DFT results

According to Meep, on r2SCAN with the gap of VASP's r2SCAN, cubic BaTiO3 (Pm-3m) (gap: own, wavelength: 248, period: 100, width: 30, height: 150) has a wire grid's extinction ratio at 248 nm of 20.1 dB and a wire grid's transmittance at 248 nm of 43 %.